{"compound": "monoclinic Al₂In₂NP₂As", "space_group": "Pm", "method": "SOGGA11", "unit cell volume [Å³]": 165.1, "number of formula units Z": 1}